Compound, Space group, Functional, Theoretical density [g/cc]
hexagonal TiV2, P63/mmc, DFT (r2SCAN), 5.56